Simulation summary

tetragonal BaSbSc (P4/nmm) by PET-OMat-S (machine-learned potential) -> unit cell volume (6 atoms) 202.4 Å³
Sn2AsTe (R-3m) by r²SCAN -> unit cell volume (hexagonal axes) 330.7 Å³, number of atoms in the cell 12